{"formula": "MnPbRhTi", "sg": "F-43m, cubic", "xc": "DFT-LDA", "unit cell volume (Z = 4) [Å³]": 236.1, "volume per atom [Å³]": 14.75}
{"formula": "AlGa3P4", "sg": "P3m1, trigonal", "xc": "DFT (PBEsol)", "unit cell volume [Å³]": 161.6, "number of formula units Z": 1}
{"formula": "AlRh2Zn", "sg": "P4/mmm, tetragonal", "xc": "DFT-LDA", "unit cell volume [Å³]": 51.28, "number of atoms in the cell": 4, "volume per atom [Å³]": 12.82}
{"formula": "Cd2Nb2O7", "sg": "C2/m, monoclinic", "xc": "DFT (PBEsol)", "unit cell volume (Z = 2) [Å³]": 333.1}